We ran r²SCAN+rVV10 on SrSiN₂ (No. 14) and found that its G-modulus is 39 GPa and its Young's modulus E is 104 GPa. When YNb₆Sn₆ (No. 191) is calculated with r2SCAN meta-GGA, the G-modulus is 81.2 GPa, the Young's modulus E is 200 GPa, the Poisson ratio is 0.23, the crystal density is 8.11 g cm⁻³, the bulk modulus B is 125 GPa and the elastic anisotropy (universal index) is 0.03. We ran r2SCAN meta-GGA on Y5Sc (Amm2) and found that its G-modulus is 28.4 GPa, its Young's modulus E is 69.8 GPa, its Poisson ratio is 0.23, its crystal density is 4.20 g cm⁻³, its bulk modulus B is 42.7 GPa and its elastic anisotropy (universal index) is 0.05. When Mo₂Be₂C₃ (No. 194) is calculated with r2SCAN meta-GGA, the G-modulus is 247 GPa and the Young's modulus E is 583 GPa.